orthorhombic SnPb2Pt2NiCe3 (space group Amm2) / DFT-r2SCAN / conventional cell volume 420.1 Å³ / number of atoms in the cell 18